1. BaMn2O4 in I41/a: r2SCANh unit cell volume (Z = 4) 384.4 Å³
2. BeCd5SSe5 in #156: LDA conventional cell volume (Z = 1) 296.8 Å³